[r²SCAN+D4] GaAlI2Cl2 in Cmcm: conventional cell volume = 852.5 Å³, number of formula units Z = 4
[r2SCAN meta-GGA] tetragonal La₃Fe₄Si₄ in I4/mmm: conventional cell volume (22 atoms) = 420.4 Å³, volume per atom = 19.11 Å³
[DFT (PBEsol)] YTaO4 in P-4m2: conventional cell volume = 67.40 Å³, number of atoms in the cell = 6, volume per atom = 11.23 Å³
[DFT (PBEsol)] orthorhombic NbMnAl₂ in Imm2: conventional cell volume (Z = 2) = 111.1 Å³